Calculated properties

Ni3Co6NbTi2 (space group R3m, #160), +0.5% biaxial strain in the (11-20) plane / DFT-r2SCAN / εzz (z normal to the (11-20) plane) -0.373 %